Computed values

| crystal | space group | case | method | result |
|---|---|---|---|---|
| orthorhombic SrHfO₃ | Cmcm, no. 63 | (010)-plane biaxial strain: +1.5% | r2SCAN+D3(BJ) | average high-frequency dielectric constant 4.075; long-wavelength refractive index n_∞ averaged over polarisation directions 2.019 |
| Sr2Ni5Si4 | C2/m | - | r2SCAN | ε_1 at 633 nm -2.3; imaginary relative permittivity (2nk) at 633 nm 13 |